Calculated properties

According to DFT-r2SCAN, Ga₂Al₄P₃Sb₃ (Pmm2, #25) has a unit cell volume of 294.7 Å³ and a number of formula units Z of 1.